| crystal | space group | method | formation energy from the elements [eV per atom] |
|---|---|---|---|
| Aurivillius-phase barium bismuth tantalate | I4/mmm, no. 139 | r2SCAN | -2.56 |